Pd4Au2Sn (space group P1, No. 1) | r2SCAN | mean net atomic charge of Pd from Bader analysis: -0.13 e | mean net atomic charge of Au from Bader analysis: -0.19 e | mean net atomic charge of Sn from Bader analysis: 0.88 e
YBC (space group C2/m, No. 12) | r2SCAN | mean net atomic charge of Y from Bader analysis: 1.89 e | mean net atomic charge of B from Bader analysis: 0.54 e | mean net atomic charge of C from Bader analysis: -2.44 e
strontium aluminum fluoride (space group P21/c, No. 14) | r2SCAN | mean net atomic charge of Sr from Bader analysis: 1.76 e | mean net atomic charge of Al from Bader analysis: 2.64 e | mean net atomic charge of F from Bader analysis: -0.88 e
ordered ThSb0.8As0.2 (space group R-3m, No. 166) | r²SCAN+rVV10 | mean net atomic charge of Th from Bader analysis: 1.72 e | mean net atomic charge of Sb from Bader analysis: -1.68 e | mean net atomic charge of As from Bader analysis: -1.87 e
LaPtGeO (space group P4/nmm) | r2SCAN | mean net atomic charge of La from Bader analysis: 2.01 e | mean net atomic charge of Pt from Bader analysis: -0.80 e | mean net atomic charge of Ge from Bader analysis: 0.16 e | mean net atomic charge of O from Bader analysis: -1.36 e
La5Cu4GaAl15 (space group I4mm, No. 107) | r2SCAN | mean net atomic charge of La from Bader analysis: 1.36 e | mean net atomic charge of Cu from Bader analysis: -2.19 e | mean net atomic charge of Ga from Bader analysis: -2.08 e | mean net atomic charge of Al from Bader analysis: 0.27 e
La3RuBi (space group Pm, No. 6) | r²SCAN+rVV10 | mean net atomic charge of La from Bader analysis: 1.09 e | mean net atomic charge of Ru from Bader analysis: -1.58 e | mean net atomic charge of Bi from Bader analysis: -1.70 e
Y2MgGeC (space group P4/mmm, No. 123) | r2SCAN | mean net atomic charge of Y from Bader analysis: 1.70 e | mean net atomic charge of Mg from Bader analysis: 1.56 e | mean net atomic charge of Ge from Bader analysis: -2.31 e | mean net atomic charge of C from Bader analysis: -2.65 e
C7H9N3O4 (space group P-1) | r²SCAN+rVV10 | mean net atomic charge of C from Bader analysis: 0.42 e | mean net atomic charge of H from Bader analysis: 0.33 e | mean net atomic charge of O from Bader analysis: -0.90 e | mean net atomic charge of N from Bader analysis: -0.78 e
C6H7ClN2O2 (space group P-1, No. 2) | r²SCAN+rVV10 | mean net atomic charge of C from Bader analysis: 0.09 e | mean net atomic charge of H from Bader analysis: 0.29 e | mean net atomic charge of O from Bader analysis: -0.49 e | mean net atomic charge of N from Bader analysis: -0.41 e | mean net atomic charge of Cl from Bader analysis: -0.76 e
Y2ZrIr2 (space group Immm, No. 71) | r2SCAN | mean net atomic charge of Y from Bader analysis: 1.65 e | mean net atomic charge of Zr from Bader analysis: 0.98 e | mean net atomic charge of Ir from Bader analysis: -2.13 e
Sc2MgAu2Zn2Al (space group P-4m2) | r2SCAN | mean net atomic charge of Sc from Bader analysis: 1.54 e | mean net atomic charge of Mg from Bader analysis: 1.57 e | mean net atomic charge of Au from Bader analysis: -2.15 e | mean net atomic charge of Zn from Bader analysis: -0.74 e | mean net atomic charge of Al from Bader analysis: 1.13 e
CeCuAsH (space group P-3m1) | r2SCAN | mean net atomic charge of Ce from Bader analysis: 1.66 e | mean net atomic charge of Cu from Bader analysis: -0.01 e | mean net atomic charge of As from Bader analysis: -1.13 e | mean net atomic charge of H from Bader analysis: -0.52 e
Ba4AgGa3 (space group Pmm2, No. 25) | r2SCAN | mean net atomic charge of Ba from Bader analysis: 1.06 e | mean net atomic charge of Ag from Bader analysis: -1.12 e | mean net atomic charge of Ga from Bader analysis: -1.04 e
TlUH2Cl8 (space group P-1) | r²SCAN+rVV10 | mean net atomic charge of Tl from Bader analysis: 0.80 e | mean net atomic charge of U from Bader analysis: 2.50 e | mean net atomic charge of H from Bader analysis: 0.36 e | mean net atomic charge of Cl from Bader analysis: -0.50 e
LaSc2Fe (space group P4/mmm, No. 123) | r2SCAN | mean net atomic charge of La from Bader analysis: -0.24 e | mean net atomic charge of Sc from Bader analysis: 1.13 e | mean net atomic charge of Fe from Bader analysis: -2.01 e
Sr2In2Ga (space group C2/m, No. 12) | r2SCAN | mean net atomic charge of Sr from Bader analysis: 1.32 e | mean net atomic charge of In from Bader analysis: -0.92 e | mean net atomic charge of Ga from Bader analysis: -0.80 e
NiPd5Cu2 (space group Pbam) | r2SCAN | mean net atomic charge of Ni from Bader analysis: 0.37 e | mean net atomic charge of Pd from Bader analysis: -0.19 e | mean net atomic charge of Cu from Bader analysis: 0.28 e
LiAl5Se8 (space group P-42m, No. 111) | r²SCAN+rVV10 | mean net atomic charge of Li from Bader analysis: 0.88 e | mean net atomic charge of Al from Bader analysis: 2.22 e | mean net atomic charge of Se from Bader analysis: -1.50 e
Ti2V4Si3C3 (space group C2/c, No. 15) | r2SCAN | mean net atomic charge of Ti from Bader analysis: 1.53 e | mean net atomic charge of V from Bader analysis: 1.24 e | mean net atomic charge of Si from Bader analysis: -0.89 e | mean net atomic charge of C from Bader analysis: -1.79 e
TiPt4Al3 (space group Pmma) | r2SCAN | mean net atomic charge of Ti from Bader analysis: 1.56 e | mean net atomic charge of Pt from Bader analysis: -1.91 e | mean net atomic charge of Al from Bader analysis: 2.03 e
MgAgAl2 (space group Cmcm, No. 63) | r2SCAN | mean net atomic charge of Mg from Bader analysis: 1.57 e | mean net atomic charge of Ag from Bader analysis: -2.75 e | mean net atomic charge of Al from Bader analysis: 0.59 e
NiH3IO6·6H2O (space group Pc, No. 7) | r²SCAN+rVV10 | mean net atomic charge of Ni from Bader analysis: 1.40 e | mean net atomic charge of H from Bader analysis: 0.64 e | mean net atomic charge of I from Bader analysis: 3.66 e | mean net atomic charge of O from Bader analysis: -1.22 e
Y4MnSn8 (space group Pmm2, No. 25) | r2SCAN | mean net atomic charge of Y from Bader analysis: 1.58 e | mean net atomic charge of Mn from Bader analysis: 0.07 e | mean net atomic charge of Sn from Bader analysis: -0.80 e